Computed values

niccolite (nickel arsenide) by r2SCAN meta-GGA => conventional cell volume (4 atoms) 56.38 Å³, volume per atom 14.09 Å³
MgNi3F8 [R-3m] by rev-vdW-DF2 => conventional cell volume (hexagonal axes, Z = 3) 416.6 Å³
Cu5S3 [R-3m] by DFT (PBEsol) => conventional cell volume (hexagonal axes, Z = 3) 383.8 Å³, volume per atom 15.99 Å³
MgAu2F8 [C2/m] by r2SCAN+rVV10+SOC => conventional cell volume (22 atoms) 295.4 Å³
ScNbGa2 [P4/mmm] by DFT (PBEsol) => conventional cell volume 67.23 Å³, number of formula units Z 1
Pt2Ge [P63/mmc] by PET-OMAD-S (machine-learned potential) => conventional cell volume 91.02 Å³, number of atoms in the cell 6
Na3Hg [Fm-3m] by PET-OMat-S (machine-learned potential) => conventional cell volume 472.8 Å³, number of formula units Z 4, volume per atom 29.55 Å³
CrB-type niobium monoboride [Cmcm] by DFT (PBEsol) => conventional cell volume (Z = 4) 89.77 Å³
InAl2Sb3 [P3m1] by DFT (PBE) => conventional cell volume (6 atoms) 191.6 Å³, volume per atom 31.94 Å³
Mg3NSb [Pm-3m] by TM => conventional cell volume (Z = 1) 80.89 Å³
AgCuSc2Se4 [I-42m] by r2SCAN meta-GGA => conventional cell volume (16 atoms) 412.3 Å³
La2Te2S [Cmc21] by HSE06 hybrid DFT => conventional cell volume (20 atoms) 666.8 Å³